crystal; space group; functional; result
Ru3P2; P-3m1; optB86b-vdW; volume of the conventional unit cell (5 atoms) 69.22 Å³
LuNbS4; C2/c; SevenNet-l3i5+D3(BJ) (machine-learned potential); "unit cell volume 488.3 Å³; number of formula units Z 4"